Cu$_3$NbO$_4$ (I$\bar{4}$2m)
functional: r2SCAN + spin-orbit coupling
remark: The undoped crystal's own electrons and holes change the coefficient by 10 μV/K or more up to 10²¹ per cm³ at 300 K, up to 10²¹ at 600 K and up to 10²¹ at 900 K, and the second set's often at heavier doping and lower temperature too. Those values, of which some even have their sign reversed, hang on the overlap, and on giving electrons and holes the same relaxation time. r2SCAN can close a real gap. HSE06 gives these bands a gap of 1.35 eV
intrinsic a-axis conductivity per unit relaxation time (σ$_a$/τ) at T = 300 K: 2.7 ×10¹⁸ per Ω m s
intrinsic a-axis conductivity per unit relaxation time (σ$_a$/τ) at T = 600 K: 7.1 ×10¹⁸ per Ω m s
intrinsic a-axis conductivity per unit relaxation time (σ$_a$/τ) at T = 900 K: 13 ×10¹⁸ per Ω m s
intrinsic σ/τ along c at 300 K: 3.8 ×10¹⁸ per Ω m s
intrinsic σ/τ along c at 600 K: 8.4 ×10¹⁸ per Ω m s
intrinsic σ/τ along c at 900 K: 14 ×10¹⁸ per Ω m s

Ag$_3$Bi$_3$SnSe$_8$ (R$\bar{3}$m)
functional: r2SCAN + spin-orbit coupling
remark: The undoped crystal's own electrons and holes change the coefficient by 10 μV/K or more up to 10¹⁹ per cm³ at 300 K, up to 10²⁰ at 600 K and up to 10²⁰ at 900 K, and the second set's often at heavier doping and lower temperature too. Those values hang on the gap, and on giving electrons and holes the same relaxation time. r2SCAN usually makes a gap too narrow. HSE06 gives these bands a gap of 0.45 eV
intrinsic a-axis conductivity per unit relaxation time (σ$_a$/τ) at T = 300 K: 0.55 ×10¹⁸ per Ω m s
intrinsic a-axis conductivity per unit relaxation time (σ$_a$/τ) at T = 600 K: 3.0 ×10¹⁸ per Ω m s
intrinsic a-axis conductivity per unit relaxation time (σ$_a$/τ) at T = 900 K: 7.3 ×10¹⁸ per Ω m s
intrinsic σ/τ along c at 300 K: 0.30 ×10¹⁸ per Ω m s
intrinsic σ/τ along c at 600 K: 1.8 ×10¹⁸ per Ω m s
intrinsic σ/τ along c at 900 K: 4.7 ×10¹⁸ per Ω m s

Ag$_4$Hg$_3$Sn$_2$Se$_9$ (P1)
functional: HSE06 + spin-orbit coupling
intrinsic electrical conductivity in the most conductive direction divided by the relaxation time at 600 K: 0.00045 ×10¹⁸ per Ω m s
intrinsic electrical conductivity in the most conductive direction divided by the relaxation time at 900 K: 0.019 ×10¹⁸ per Ω m s
undoped σ/τ along the second-best conducting axis at 600 K: 0.00043 ×10¹⁸ per Ω m s
undoped σ/τ along the second-best conducting axis at 900 K: 0.018 ×10¹⁸ per Ω m s
σ/τ (no doping, third principal direction, T = 600 K): 0.00033 ×10¹⁸ per Ω m s
σ/τ (no doping, third principal direction, T = 900 K): 0.015 ×10¹⁸ per Ω m s